[DFT-HSE06] MgSnP2 (Pna21): calculated smallest direct gap = 2.18 eV